First-principles data

## AuGa/AlP(110)
r2SCAN with HSE06 band edges results
remark: this method failed its lab check
n-type SBH: 1.01 eV
p-type SBH: 1.24 eV

## Nb3Sb/AlN(0001)
r2SCAN with HSE06 band edges results
remark: this method failed its lab check
n-type SBH: 2.42 eV
p-type SBH: 3.19 eV

## MnAs(10-10)/SiC2N4(110) interface
r2SCAN+rVV10 with HSE06 band edges results
remark: this method failed a lab check: a barrier's change between two metals on one substrate
n-type SBH: 3.24 eV
p-type SBH: 2.33 eV

## TiAl(001)/HfSiO4(100) interface
r2SCAN+rVV10 with HSE06 band edges results
remark: this method failed a lab check: a barrier's change between two metals on one substrate
n-type SBH: 2.28 eV
p-type SBH: 5.01 eV

## 1L-SnO/Pt(100) interface
r2SCAN+rVV10 with HSE06 band edges results
remark: this method failed a lab check: a barrier's change between two contacts, against spectra
n-type SBH: 1.976 eV
p-type SBH: 2.012 eV

## VB2/Ge(111)
r2SCAN with HSE06 band edges results
remark: this method failed its lab check
n-type SBH: 0.75 eV
p-type SBH: -0.10 eV

## Al3Sc(111) coating on corundum-structured Al2O3(11−20)
r2SCAN+rVV10 with HSE06 band edges results
n-type SBH: 2.87 eV

## C49-TiSi2 on InAs(001)
r2SCAN with HSE06 band edges results
remark: this method failed a lab check: a barrier's change between two contacts on one III–V crystal; this method failed a lab check: a barrier's change between two nitrides or other such compounds on Si or Ge
n-type SBH: -0.33 eV
p-type SBH: 0.58 eV

## Zr3Fe/Si(100)
r2SCAN with HSE06 band edges results
remark: this method failed its lab check
n-type SBH: 0.32 eV
p-type SBH: 0.80 eV

## IrO2 on ZnO(000-1)
r2SCAN with HSE06 band edges results
remark: this method failed its lab check
n-type SBH: 0.59 eV
p-type SBH: 1.91 eV

## P63/mmc Ti2AlC(0001) on P63mc AlN(11-20), fit 3
r2SCAN+rVV10 with HSE06 band edges results
remark: this method failed a lab check: a barrier's change between two metals on one substrate
n-type SBH: 2.22 eV
p-type SBH: 3.43 eV

## RuAl(110) coating on BaF2(111)
r2SCAN+rVV10 with HSE06 band edges results
n-type SBH: 2.75 eV

## 1L-MoSi2N4/Os(0001) interface
r2SCAN+rVV10 with HSE06 band edges results
remark: this method failed a lab check: a barrier's change between two contacts, against spectra
n-type SBH: 1.009 eV
p-type SBH: 1.368 eV

## Al(100)/TaVO5(100) interface
r2SCAN+rVV10 with HSE06 band edges results
remark: this method failed a lab check: a barrier's change between two metals on one substrate
n-type SBH: 0.02 eV
p-type SBH: 3.48 eV